First-principles data

Formula  Space group  System  Method  Remark  Result
Sr₃Cu₂Ga₄  C2/m  -  r²SCAN  -  plasma frequency ω_p 3.15 eV; v_F,rms 4.37 ×10⁵ m/s; figure of merit ρ_0λ 23.5 ×10⁻¹⁶ Ω m²; ħω_p,min 2.15 eV; maximum Drude plasma frequency 3.99 eV; product of bulk resistivity and mean free path (ρ_0λ) along the optimal axis 15.0 ×10⁻¹⁶ Ω m²
InZr₃F₁₃  P3̄m1  (0001)-oriented surface  r²SCAN+rVV10  -  surface IP 6.32 eV
ZrTiC  C2/m  -  r²SCAN  -  elastic stiffness constant C11 180 GPa; elastic stiffness constant C12 59.6 GPa; elastic stiffness constant C13 76.5 GPa; elastic stiffness constant C22 285 GPa; elastic stiffness constant C23 83.9 GPa; elastic stiffness constant C33 278 GPa
RbTlHgTe2  P2/c  -  r²SCAN+rVV10  -  EFG tensor eigenvalue V_zz for Rb 2.48 ×10²¹ V/m²; EFG asymmetry parameter η at the Rb site 0.28; size of the Rb NMR quadrupolar coupling C_Q 8.01 MHz; frequency of the uppermost Rb NQR line 4.06 MHz; EFG tensor eigenvalue V_zz for Tl 23.5 ×10²¹ V/m²; EFG asymmetry parameter η at the Tl site 0.27
Zr₄SiAs  P4/mcc  -  r²SCAN  -  Bader volume averaged over Zr sites 18.5 Å3; Bader volume averaged over Si sites 21.7 Å3; Bader volume averaged over As sites 21.9 Å3
LiMg₂Tl  Fm3̄m  -  r²SCAN  -  DOS at the Fermi level 0.23 per eV per atom
amorphous Al50La30Y13Ti7 oxide  -  -  r²SCAN+rVV10  a learned potential made the glass; this method failed its lab check; its conductivities tend to be low  vibrational thermal conductivity at 100 K in the Allen–Feldman model 0.406 W/mK; vibrational thermal conductivity at 150 K in the Allen–Feldman model 0.574 W/mK; vibrational thermal conductivity at 200 K in the Allen–Feldman model 0.696 W/mK; vibrational thermal conductivity at 250 K in the Allen–Feldman model 0.783 W/mK; vibrational thermal conductivity at 400 K in the Allen–Feldman model 0.925 W/mK; vibrational thermal conductivity at 500 K in the Allen–Feldman model 0.969 W/mK
Y₁₂Ni₆Te  Im3̄  -  r²SCAN  -  wavelength of the dip in R(λ) 720 nm; reflectance R(λ_dip) 47 %
C₁₆H₂₈N₂S₂Zn  C2  -  rev-vdW-DF2  -  computed lowest direct band-gap energy E_dir 2.238 eV
orthorhombic Ta₃S₂(010)/body-centered cubic Mo(110) stack  -  -  r²SCAN+rVV10  -  ideal work of separation 2.00 J m-2; shortest interatomic distance across the interface 2.34 Å; work function difference (Ta₃S₂ minus Mo) 0.229 eV
B20 RuGe  P213  at 600 K  r²SCAN  -  median phonon MFP for thermal transport 15 nm; median group velocity of heat-carrying phonons 2.7 km/s; median heat-carrier lifetime 5.0 ps
C₈H₄O₄Sn  C2  -  r²SCAN+rVV10  -  energy cost of exfoliation per unit area (ΔE_exf) 10.7 meV/Å^2; energy cost per atom of exfoliating a layer 11 meV atom⁻¹; ionisation energy of the monolayer 5.16 eV
AuCrF7  P21  -  r²SCAN+U+rVV10  the magnetic order is undecided  maximum local moment m_max 1.54 μ_B; magnetization 0.19 T; energy by which FM order is favored over the best competing order 0.0 meV per magnetic atom
Sc₃RuGa₂AlGe₂  Amm2  -  r²SCAN  -  size of the Ga NMR quadrupolar coupling C_Q 42.5 MHz; frequency of the uppermost Ga NQR line 22.0 MHz; EFG tensor eigenvalue V_zz for Al -3.62 ×10²¹ V/m²; EFG asymmetry parameter η at the Al site 0.39; size of the Al NMR quadrupolar coupling C_Q 12.8 MHz; frequency of the uppermost Al NQR line 3.74 MHz
I4/mcm Nb5Si3(110) on Pnma YAlO3(100)  -  -  r²SCAN+rVV10 with HSE06 band edges  this method failed a lab check: a barrier's change between two metals on one substrate  E_c − E_F at the interface 2.62 eV; E_F − E_v at the interface 4.74 eV
ThCu2Si2  I4/mmm  electrons  r²SCAN + SOC  The undoped crystal's own electrons and holes change the coefficient by 10 μV/K or more up to 10²¹ per cm³ at 300 K, up to 10²¹ at 600 K and up to 10²¹ at 900 K, and the second set's often at heavier doping and lower temperature too. Those values, of which some even have their sign reversed, hang on the overlap, and on giving electrons and holes the same relaxation time. r2SCAN can close a real gap  Seebeck coefficient (1e+18 cm⁻³ doping, 600 K) 2 μV K⁻¹; Seebeck coefficient (1e+19 cm⁻³ doping, 600 K) 2 μV K⁻¹; Seebeck coefficient (1e+20 cm⁻³ doping, 600 K) 2 μV K⁻¹; Seebeck coefficient (1e+21 cm⁻³ doping, 600 K) -4 μV K⁻¹
rhombohedral double perovskite La₂NiMnO₆  -  -  r²SCAN+U  -  elastic stiffness constant C11 263 GPa; elastic stiffness constant C12 144 GPa; elastic stiffness constant C13 130 GPa; elastic stiffness constant C33 273 GPa; elastic stiffness constant C44 83.2 GPa; elastic stiffness constant C14 6.4 GPa
zinc-blende HgSe  F-43m  neutral Se vacancy, Se-rich  r²SCAN+rVV10  ends as Hg on Se's site beside a vacancy of Hg  defect formation energy 1.49 eV
In₂O₃  R3̄  -  r²SCAN  -  mean Bader charge on indium atoms 1.94 e; mean Bader charge on oxygen atoms -1.30 e
Zr₄RhGa  I422  (100)-oriented surface, 13.3-Å-thick slab  LDA  -  near-Fermi-level density of states (DOS, window half-width ≈ 0.2 eV) 1.080 states/eV per atom
YCrTiO₅  Pbam  -  r²SCAN+U  -  rms vibrational amplitude of yttrium along a single axis at T = 298 K 0.066 Å; rms vibrational amplitude of chromium along a single axis at T = 298 K 0.057 Å; rms vibrational amplitude of titanium along a single axis at T = 298 K 0.058 Å; rms vibrational amplitude of oxygen along a single axis at T = 298 K 0.077 Å
C7H5BrSe2  P21  -  HSE06+D3(BJ)  -  computed band gap 1.67 eV
Na₃Lu(CO₃)₃  Ama2  -  r²SCAN  -  minimum C–O interatomic distance 1.27 Å; minimum Na–O interatomic distance 2.27 Å; minimum Lu–O interatomic distance 2.33 Å
InGaBP₃  P6₃mc  -1% (0001) biaxial strain  PET-OMAD-S (machine-learned potential)  without LO-TO splitting  highest phonon wavenumber at q = 0 (without LO–TO splitting) 686 cm⁻¹